First-principles data

| Crystal | Space group | Theory | Result |
|---|---|---|---|
| AuCoS2 | P63/mmc | PBEsol | cell volume V 130.1 Å³; number of formula units Z 2 |
| MgZnS2 | I-42d | PET-MAD-S 1.6 (machine-learned potential) | cell volume V 337.2 Å³; number of formula units Z 4 |
| RuOS | Cmmm | vdW-DF-C09 | cell volume V (Z = 4) 161.7 Å³ |
| TiMoHfC3 | P3m1 | PET-OMat-S (machine-learned potential) | cell volume V (Z = 2) 165.0 Å³ |
| BeAl2Te4 | I-4 | PBEsol | cell volume V (14 atoms) 393.5 Å³ |
| PtGaAl2 | Cmcm | HSE06 | cell volume V (Z = 4) 263.6 Å³ |
| V6WGe | Pm-3 | LDA | cell volume V 105.6 Å³; number of atoms in the cell 8 |
| Na3VO4 | I-42m | LDA+U | cell volume V (16 atoms) 224.1 Å³ |
| ordered Na0.5Li0.5TaO3 | Amm2 | MACE-MPA-0 (machine-learned potential) | cell volume V (20 atoms) 253.5 Å³ |
| B8 BaO | - | HSEsol | cell volume V (4 atoms) 78.96 Å³ |
| YRuSb | F-43m | r2SCAN | cell volume V (Z = 4) 275.8 Å³; volume per atom 22.98 Å³ |
| Cd2SeTe | R-3m | LDA | cell volume V (hexagonal axes) 283.7 Å³; number of formula units Z 3; volume per atom 23.64 Å³ |
| Ba3Hg4Ge2 | C2/m | r2SCAN | cell volume V (Z = 2) 560.4 Å³ |
| TiSiC2 | P3m1 | PBE | cell volume V 94.69 Å³; number of formula units Z 2; volume per atom 11.84 Å³ |
| W2MnCr3 | Amm2 | PBEsol | cell volume V 151.6 Å³; number of formula units Z 2 |
| KZnAs | P6_3/mmc | r2SCAN+rVV10 | cell volume V (6 atoms) 154.1 Å³ |